DFT results

Q: What does hybrid DFT (HSE06) give for NaMgSb (space group P4/nmm, No. 129)?
A: The calculated min. direct gap is 1.71 eV, the calculated band gap with SOC is 1.38 eV and the calculated smallest direct gap including spin–orbit coupling (SOC) is 1.50 eV.